Computed values

rhombohedral AgYSTe in R3m, no. 160 was studied in SevenNet-l3i5 (machine-learned potential), where its volume of the unit cell (hexagonal axes) equals 300.0 Å³, its number of formula units Z equals 3 and its volume per atom equals 25.00 Å³.
Within PBEsol, orthorhombic sodium tellurate (Na2TeO4) in Cmcm, no. 63 is found to have a volume of the unit cell of 434.5 Å³ and a number of atoms in the cell of 28.
monoclinic SrBiO2Cl in C2/m, no. 12 was studied in r2SCAN+rVV10, where its volume of the unit cell equals 392.0 Å³ and its number of atoms in the cell equals 20.
Within PBEsol, tetragonal WRhNi6 in I4/mmm, no. 139 is found to have a volume of the unit cell (16 atoms) of 182.7 Å³ and a volume per atom of 11.42 Å³.
monoclinic Ge3Sn3N8 in Pm, no. 6 was studied in WC, where its volume of the unit cell (14 atoms) equals 201.6 Å³.
Within r2SCAN, orthorhombic LaGdUO6 in Imm2, no. 44 is found to have a volume of the unit cell of 243.2 Å³ and a number of atoms in the cell of 18.
Within PBEsol, tetragonal TaNb5In2 in I4/mmm, no. 139 is found to have a volume of the unit cell of 293.6 Å³ and a number of atoms in the cell of 16.
Within r2SCAN+rVV10, cubic RhCoAl2 in Fm-3m, no. 225 is found to have a volume of the unit cell (Z = 4) of 196.2 Å³.
Within CHGNet 0.3.0 (machine-learned potential), orthorhombic LiCoF4 in Cmmm, no. 65 (remark: not the ground state) is found to have a volume of the unit cell of 134.8 Å³ and a number of atoms in the cell of 12.
monoclinic CdZnCl4 in C2/m, no. 12 was studied in MACE-MPA-0+D3(BJ) (machine-learned potential), where its volume of the unit cell (12 atoms) equals 275.8 Å³.
Within PET-OMAD-S (machine-learned potential), CaZn2AlGa in F222 is found to have a volume of the unit cell of 368.5 Å³, a number of formula units Z of 4 and a volume per atom of 18.43 Å³.
monoclinic Ti4AuSi4 in C2/m, no. 12 was studied in r2SCAN, where its volume of the unit cell (Z = 2) equals 274.0 Å³.
Within PET-OMat-S (machine-learned potential), rhombohedral Li2ZrMoO6 in R3, no. 146 is found to have a volume of the unit cell (hexagonal axes) of 329.9 Å³ and a number of formula units Z of 3.
Within PBEsol, WMoSiGe3 in Amm2 is found to have a volume of the unit cell of 173.8 Å³, a number of formula units Z of 2 and a volume per atom of 14.48 Å³.
Within PET-OMAD-S+D3(BJ) (machine-learned potential), KInI3 in R3 is found to have a volume of the unit cell (hexagonal axes) of 1184 Å³ and a number of atoms in the cell of 30.
triclinic Lu5SbTeO12 in P1, no. 1 was studied in r2SCAN+D3(BJ), where its volume of the unit cell (19 atoms) equals 247.1 Å³ and its volume per atom equals 13.01 Å³.
Within PET-MAD-S 1.6 (machine-learned potential), CsCuGeF6 in P312 is found to have a volume of the unit cell (Z = 1) of 166.2 Å³ and a volume per atom of 18.47 Å³.
α-quartz-type beryllium fluoride was studied in r2SCAN, where its volume of the unit cell (9 atoms) equals 97.03 Å³.
monoclinic TaPtS4 in P2/m, no. 10 was studied in PBE+D3(BJ), where its volume of the unit cell equals 114.5 Å³ and its number of formula units Z equals 1.
Within HSE12s, hexagonal AgNi2Cu3 in P6/mmm, no. 191 is found to have a volume of the unit cell of 80.04 Å³, a number of atoms in the cell of 6 and a volume per atom of 13.34 Å³.
tetragonal Zn3GeAs2Se2 in P-4m2, no. 115 was studied in r2SCAN+rVV10, where its volume of the unit cell equals 178.9 Å³ and its number of atoms in the cell equals 8.
Within PBEsol, AsNO in P-4 is found to have a volume of the unit cell of 181.7 Å³ and a number of formula units Z of 4.
monoclinic Zn3CoFe8O16 in Cm, no. 8 was studied in r2SCAN+U, where its volume of the unit cell equals 600.9 Å³ and its number of formula units Z equals 2.
Within r2SCAN+rVV10, trigonal MoAgAsS in P3m1, no. 156 is found to have a volume of the unit cell of 74.36 Å³, a number of atoms in the cell of 4 and a volume per atom of 18.59 Å³.